Computed values

## monoclinic Hg<sub>2</sub>C<sub>2</sub>P<sub>3</sub>N (P2<sub>1</sub>, monoclinic)
r²SCAN+rVV10 results
volume of the unit cell (16 atoms): 348.7 Å³
volume per atom: 21.79 Å³

## monoclinic Sc<sub>4</sub>Rh<sub>8</sub>Zn<sub>2</sub>InGe (C2/m, monoclinic)
HSE06 results
volume of the unit cell: 484.2 Å³
number of atoms in the cell: 32

## tetragonal SbH<sub>4</sub>Br (P4/nmm, tetragonal)
r²SCAN+D3(BJ) results
volume of the unit cell (Z = 2): 179.1 Å³
volume per atom: 14.93 Å³

## KCaBi (Pnma)
r2SCAN results
volume of the unit cell: 455.3 Å³
number of formula units Z: 4
volume per atom: 37.94 Å³

## Ba2NiNbO6 (Fm-3m)
r²SCAN+U results
volume of the unit cell (Z = 4): 522.8 Å³

## cubic ZrRuIrAl (F-43m, cubic)
HSE06 results
volume of the unit cell (16 atoms): 245.1 Å³

## tetragonal BaMg<sub>2</sub>AgZn (I4mm, tetragonal)
r2SCAN results
volume of the unit cell: 262.9 Å³
number of formula units Z: 2

## V4Au2Sn2Si5 (C2/m)
PBE results
volume of the unit cell: 442.5 Å³
number of formula units Z: 2
volume per atom: 17.02 Å³